First-principles data

r2SCAN meta-GGA run on F9Mg2Rb3Sn in P-3m1, #164 finished: 4p orbital population per Rb atom (occupied states) = 6.0, VBM-referenced center of mass of the occupied Rb 4p partial DOS = -9.58 eV, 5s orbital population per Sn atom (occupied states) = 1.8, VBM-referenced center of mass of the occupied Sn 5s partial DOS = -3.20 eV, 5p orbital population per Sn atom (occupied states) = 0.7, VBM-referenced center of mass of the occupied Sn 5p partial DOS = -4.95 eV
r2SCAN meta-GGA run on BPt2 in Fddd, #70 finished: 5d orbital population per Pt atom (occupied states) = 8.8, mean energy of the filled platinum 5d states measured from the Fermi level = -4.07 eV, 2p orbital population per B atom (occupied states) = 2.5, mean energy of the filled boron 2p states measured from the Fermi level = -5.63 eV
r2SCAN meta-GGA run on PtRh2Zn8 in Immm, #71 finished: 4d orbital population per Rh atom (occupied states) = 8.9, mean energy of the filled rhodium 4d states measured from the Fermi level = -2.37 eV, 5d orbital population per Pt atom (occupied states) = 9.4, mean energy of the filled platinum 5d states measured from the Fermi level = -3.75 eV, 3d orbital population per Zn atom (occupied states) = 10, mean energy of the filled zinc 3d states measured from the Fermi level = -7.52 eV
r2SCAN meta-GGA run on Ti2VZn in P4/mmm finished: 3d orbital population per Ti atom (occupied states) = 3.1, mean energy of the filled titanium 3d states measured from the Fermi level = -1.41 eV, 3d orbital population per V atom (occupied states) = 3.9, mean energy of the filled vanadium 3d states measured from the Fermi level = -1.72 eV, 3d orbital population per Zn atom (occupied states) = 9.9, mean energy of the filled zinc 3d states measured from the Fermi level = -7.15 eV
r2SCAN meta-GGA run on Ba2Pt6GeSb in R-3m finished: 5p orbital population per Ba atom (occupied states) = 6.0, mean energy of the filled barium 5p states measured from the Fermi level = -13.63 eV, 5d orbital population per Pt atom (occupied states) = 9.2, mean energy of the filled platinum 5d states measured from the Fermi level = -3.10 eV, 4s orbital population per Ge atom (occupied states) = 1.4, mean energy of the filled germanium 4s states measured from the Fermi level = -10.01 eV
r2SCAN meta-GGA run on Am4N5Y in I4/m, #87 finished: 4d orbital population per Y atom (occupied states) = 1.4, mean energy of the filled yttrium 4d states measured from the Fermi level = -2.58 eV, 6d orbital population per Am atom (occupied states) = 1.5, mean energy of the filled americium 6d states measured from the Fermi level = -2.71 eV, 5f orbital population per Am atom (occupied states) = 6.3, mean energy of the filled americium 5f states measured from the Fermi level = -0.75 eV
r²SCAN+U run on CrMoO4 in Cmmm finished: 3d orbital population per Cr atom (occupied states) = 4.0, VBM-referenced center of mass of the occupied Cr 3d partial DOS = -2.85 eV, 4d orbital population per Mo atom (occupied states) = 3.5, VBM-referenced center of mass of the occupied Mo 4d partial DOS = -4.76 eV, 2p orbital population per O atom (occupied states) = 4.9, VBM-referenced center of mass of the occupied O 2p partial DOS = -4.12 eV
r²SCAN+U run on CrF5Tl2 in P4/mmm, #123 finished: 6s orbital population per Tl atom (occupied states) = 1.9, VBM-referenced center of mass of the occupied Tl 6s partial DOS = -2.74 eV, 6p orbital population per Tl atom (occupied states) = 0.4, VBM-referenced center of mass of the occupied Tl 6p partial DOS = -3.73 eV, 3d orbital population per Cr atom (occupied states) = 3.9, VBM-referenced center of mass of the occupied Cr 3d partial DOS = -2.37 eV
r2SCAN meta-GGA run on Ge4La3Pd2Rh2 in Immm, #71 finished: 5d orbital population per La atom (occupied states) = 2.0, mean energy of the filled lanthanum 5d states measured from the Fermi level = -2.54 eV, 4f orbital population per La atom (occupied states) = 0.2, mean energy of the filled lanthanum 4f states measured from the Fermi level = -1.88 eV, 4d orbital population per Rh atom (occupied states) = 8.3, mean energy of the filled rhodium 4d states measured from the Fermi level = -2.96 eV
r2SCAN meta-GGA run on CrLa4OSe6 in Pmn2_1, #31 finished: 2p orbital population per O atom (occupied states) = 4.7, VBM-referenced center of mass of the occupied O 2p partial DOS = -4.71 eV, 4p orbital population per Se atom (occupied states) = 4.6, VBM-referenced center of mass of the occupied Se 4p partial DOS = -3.01 eV
r²SCAN+U+rVV10 run on Ag2Br9NiRb3 in P-3m1, #164 finished: 4p orbital population per Br atom (occupied states) = 5.5, mean energy of the filled bromine 4p states measured from the Fermi level = -2.01 eV
r²SCAN+rVV10 run on CdCl6DyTl in P-31c, #163 finished: 6s orbital population per Tl atom (occupied states) = 2.0, VBM-referenced center of mass of the occupied Tl 6s partial DOS = -2.61 eV, 6p orbital population per Tl atom (occupied states) = 0.7, 5d orbital population per Dy atom (occupied states) = 1.6, 4d orbital population per Cd atom (occupied states) = 10, VBM-referenced center of mass of the occupied Cd 4d partial DOS = -6.97 eV
r2SCAN meta-GGA run on Ba3NiZn2 in Pnma finished: 5p orbital population per Ba atom (occupied states) = 6.0, mean energy of the filled barium 5p states measured from the Fermi level = -14.32 eV, 3d orbital population per Ni atom (occupied states) = 9.2, mean energy of the filled nickel 3d states measured from the Fermi level = -1.48 eV, 3d orbital population per Zn atom (occupied states) = 10, mean energy of the filled zinc 3d states measured from the Fermi level = -7.35 eV
r2SCAN meta-GGA run on NaGd(SO4)2·H2O in P3_221, #154 finished: 5d orbital population per Gd atom (occupied states) = 1.1, VBM-referenced center of mass of the occupied Gd 5d partial DOS = -3.79 eV, 4f orbital population per Gd atom (occupied states) = 7.0, VBM-referenced center of mass of the occupied Gd 4f partial DOS = -2.42 eV, 1s orbital population per H atom (occupied states) = 0.3, VBM-referenced center of mass of the occupied H 1s partial DOS = -6.58 eV
r2SCAN meta-GGA run on In4Rh5Zn in P4/mmm, #123 finished: 5p orbital population per In atom (occupied states) = 2.0, mean energy of the filled indium 5p states measured from the Fermi level = -4.27 eV
r2SCAN meta-GGA run on Ba3Ca2Mg7 in R-3m, #166 finished: 5p orbital population per Ba atom (occupied states) = 6.0, mean energy of the filled barium 5p states measured from the Fermi level = -14.25 eV
r2SCAN meta-GGA run on Ga3HfY in Cmcm, #63 finished: 4d orbital population per Y atom (occupied states) = 2.1, mean energy of the filled yttrium 4d states measured from the Fermi level = -2.16 eV, 5d orbital population per Hf atom (occupied states) = 2.9, mean energy of the filled hafnium 5d states measured from the Fermi level = -1.80 eV, 4s orbital population per Ga atom (occupied states) = 1.0, mean energy of the filled gallium 4s states measured from the Fermi level = -7.18 eV
r2SCAN meta-GGA run on LiMoO4Tl in Cm, #8 finished: 6s orbital population per Tl atom (occupied states) = 1.9, VBM-referenced center of mass of the occupied Tl 6s partial DOS = -2.33 eV, 6p orbital population per Tl atom (occupied states) = 0.5, VBM-referenced center of mass of the occupied Tl 6p partial DOS = -2.36 eV, 4d orbital population per Mo atom (occupied states) = 3.4, VBM-referenced center of mass of the occupied Mo 4d partial DOS = -3.77 eV
r²SCAN+rVV10 run on Pb2ScPaS6 in R3 finished: 6s orbital population per Pb atom (occupied states) = 1.9, VBM-referenced center of mass of the occupied Pb 6s partial DOS = -6.55 eV, 6p orbital population per Pb atom (occupied states) = 1.4, 3d orbital population per Sc atom (occupied states) = 1.6, 6d orbital population per Pa atom (occupied states) = 2.7, 5f orbital population per Pa atom (occupied states) = 1.7
r²SCAN+rVV10 run on Ag8TeBr6 in R-3 finished: 4p orbital population per Br atom (occupied states) = 5.5, VBM-referenced center of mass of the occupied Br 4p partial DOS = -3.25 eV
r²SCAN+rVV10 run on AgCl6Cs2Ru in Fm-3m, #225 finished: 5p orbital population per Cs atom (occupied states) = 6.0, VBM-referenced center of mass of the occupied Cs 5p partial DOS = -7.37 eV, 4d orbital population per Ag atom (occupied states) = 9.8, VBM-referenced center of mass of the occupied Ag 4d partial DOS = -3.03 eV, 4d orbital population per Ru atom (occupied states) = 6.6, VBM-referenced center of mass of the occupied Ru 4d partial DOS = -2.21 eV
r2SCAN meta-GGA run on Fe6TiV5 in Cmmm, #65 finished: 3d orbital population per Ti atom (occupied states) = 3.0, mean energy of the filled titanium 3d states measured from the Fermi level = -2.24 eV, 3d orbital population per V atom (occupied states) = 3.9, mean energy of the filled vanadium 3d states measured from the Fermi level = -2.39 eV, 3d orbital population per Fe atom (occupied states) = 6.7, mean energy of the filled iron 3d states measured from the Fermi level = -2.94 eV
r2SCAN meta-GGA run on Li8NbO6 in P-1, #2 finished: 4d orbital population per Nb atom (occupied states) = 2.9, VBM-referenced center of mass of the occupied Nb 4d partial DOS = -5.23 eV, 2p orbital population per O atom (occupied states) = 5.3, VBM-referenced center of mass of the occupied O 2p partial DOS = -5.24 eV
r2SCAN meta-GGA run on GaNb5Ta2 in I4/mmm, #139 finished: 4p orbital population per Ga atom (occupied states) = 2.4, mean energy of the filled gallium 4p states measured from the Fermi level = -2.67 eV
r²SCAN+rVV10 run on CdCsGdSe3 in Cmcm, #63 finished: 5p orbital population per Cs atom (occupied states) = 6.0, VBM-referenced center of mass of the occupied Cs 5p partial DOS = -7.84 eV, 5d orbital population per Gd atom (occupied states) = 1.8, 4f orbital population per Gd atom (occupied states) = 7.1, VBM-referenced center of mass of the occupied Gd 4f partial DOS = -4.45 eV, 4d orbital population per Cd atom (occupied states) = 10
r2SCAN meta-GGA run on Ba10ClF4N5 in R-3m, #166 finished: 2p orbital population per F atom (occupied states) = 5.7, VBM-referenced center of mass of the occupied F 2p partial DOS = -5.64 eV
r²SCAN+U run on AgCl6NpRb in P-31c, #163 finished: 4p orbital population per Rb atom (occupied states) = 6.0, VBM-referenced center of mass of the occupied Rb 4p partial DOS = -9.56 eV, 4d orbital population per Ag atom (occupied states) = 9.9, VBM-referenced center of mass of the occupied Ag 4d partial DOS = -1.45 eV, 6d orbital population per Np atom (occupied states) = 2.1, 5f orbital population per Np atom (occupied states) = 3.8
r2SCAN meta-GGA run on AgNbPd6 in P4/mmm, #123 finished: 4d orbital population per Nb atom (occupied states) = 3.9, mean energy of the filled niobium 4d states measured from the Fermi level = -3.22 eV, 4d orbital population per Pd atom (occupied states) = 9.3, mean energy of the filled palladium 4d states measured from the Fermi level = -2.76 eV, 4d orbital population per Ag atom (occupied states) = 9.8, mean energy of the filled silver 4d states measured from the Fermi level = -4.17 eV
r²SCAN+rVV10 run on GaSbSr2Te5 in Cmc2_1, #36 finished: 5s orbital population per Te atom (occupied states) = 1.8, VBM-referenced center of mass of the occupied Te 5s partial DOS = -10.81 eV, 5p orbital population per Te atom (occupied states) = 4.7, VBM-referenced center of mass of the occupied Te 5p partial DOS = -2.21 eV
r2SCAN meta-GGA run on Ga5Ni2Y in Immm, #71 finished: 4p orbital population per Ga atom (occupied states) = 2.2, mean energy of the filled gallium 4p states measured from the Fermi level = -4.11 eV
r²SCAN+rVV10 run on C10H10AgN3O5 in P-1, #2 finished: 4d orbital population per Ag atom (occupied states) = 9.8, VBM-referenced center of mass of the occupied Ag 4d partial DOS = -1.94 eV, 2p orbital population per C atom (occupied states) = 2.8, VBM-referenced center of mass of the occupied C 2p partial DOS = -5.45 eV, 2p orbital population per O atom (occupied states) = 4.6, VBM-referenced center of mass of the occupied O 2p partial DOS = -4.40 eV
r2SCAN meta-GGA run on B36CMg3Si9 in R3m, #160 finished: 3p orbital population per Si atom (occupied states) = 2.8, VBM-referenced center of mass of the occupied Si 3p partial DOS = -3.17 eV, 2p orbital population per B atom (occupied states) = 2.4, 2p orbital population per C atom (occupied states) = 3.5, VBM-referenced center of mass of the occupied C 2p partial DOS = -3.57 eV